Calculated properties

Formula; Space group; Method; Result
MgCdCr4Se8; F-43m; r²SCAN shifted to the HSE06 gap; "refractive index at long wavelengths 2.88; electronic permittivity 8.30; refractive index at 589 nm 3.49; onset of direct absorption at 1 per μm 1.96 eV; calculated onset above band gap 0.61 eV; onset of direct absorption at 10 per μm 2.34 eV"
Hf6ZnSb2; P-62m; r²SCAN; "colour CIELAB (L*) 77; colour CIELAB (a*) 0.00; colour CIELAB (b*) 2; colour CIELAB (C*) 2"
CoNi5Pt2; C2/m; r²SCAN; "electrons per atom (filled shells, Co 3d) 7.7; band centre from the Fermi level (filled shells, Co 3d) -2.70 eV; electrons per atom (filled shells, Ni 3d) 8.8; band centre from the Fermi level (filled shells, Ni 3d) -2.24 eV; electrons per atom (filled shells, Pt 5d) 9.0; band centre from the Fermi level (filled shells, Pt 5d) -4.09 eV"
Ba2Pt6AlSi; R-3m; r²SCAN; "elastic constant (C11) 181 GPa; elastic constant (C12) 96.5 GPa; elastic constant (C13) 85.3 GPa; elastic constant (C33) 157 GPa; elastic constant (C44) 18.6 GPa; elastic constant (C14) -9.5 GPa"